Simulation summary

Pd(111)/LaOBr(001) by r2SCAN+rVV10 => interface spacing 2.42 Å